DFT results

Within r2SCAN meta-GGA, AgInY4 (P4/mmm) is found to have a unscreened plasma energy of free electrons of 3.12 eV, a least unscreened plasma energy over polarisations of 2.22 eV, a lowest plasmon of 12.04 eV, a plasmonic quality −ε1/ε2 at 633 nm of 0.08, a sunlight absorbed by an opaque piece of 45 % and a daylight through a 10 nm film of 31 %.
Within r2SCAN meta-GGA, BaIn6Rh (P4/mmm) is found to have a unscreened plasma energy of free electrons of 4.73 eV, a least unscreened plasma energy over polarisations of 3.66 eV, a lowest plasmon of 11.00 eV, a plasmonic quality −ε1/ε2 at 633 nm of 0.16, a sunlight absorbed by an opaque piece of 38 % and a daylight through a 10 nm film of 22 %.
AuBa2Ga2 (C2/c) was studied in r2SCAN meta-GGA, where its unscreened plasma energy of free electrons equals 2.37 eV, its least unscreened plasma energy over polarisations equals 1.96 eV, its lowest plasmon equals 9.55 eV, its plasmonic quality −ε1/ε2 at 633 nm equals 0.00, its sunlight absorbed by an opaque piece equals 48 % and its daylight through a 10 nm film equals 30 %.
CuLaSi3Sr (Fmmm) was studied in r2SCAN meta-GGA, where its unscreened plasma energy of free electrons equals 2.93 eV, its least unscreened plasma energy over polarisations equals 2.08 eV, its lowest plasmon equals 13.57 eV, its sunlight absorbed by an opaque piece equals 55 %, its daylight through a 10 nm film equals 27 % and its width of hyperbolic range equals 0.00 eV.